Computed values

Ba1 Cu5 Ge3 [Cmcm, #63] by r2SCAN meta-GGA => net magnetic moment 0.00 μB per formula unit
B1 Ir1 Li1 [Pnma, #62] by r2SCAN meta-GGA => total magnetic moment 0.00 μB per formula unit
LiNiO<sub>2</sub> (lithium nickel dioxide) [Fddd, #70] by DFT-LDA => total spin moment 0.00 μB/formula unit
CdFe4V2O12 [R3m] by r2SCAN+U => total magnetic moment 0.00 μB per formula unit
Cr3 Pt5 [P4/mmm, #123] by HSE06 hybrid DFT (remark: another spin order may be lower) => total magnetic moment 10.76 μB/formula unit
BeAlMoO4 [Pnma] by r2SCAN+U => magnetic moment 0.00 μB/formula unit
MnF<sub>3</sub> (manganic fluoride) [P4/mbm, #127] by r2SCAN+U => total spin moment 4.0 μB per formula unit
Mn5W4 [P-3m1] by MS-PBEl (remark: another spin order may be lower) => net moment per formula unit 2.00 μB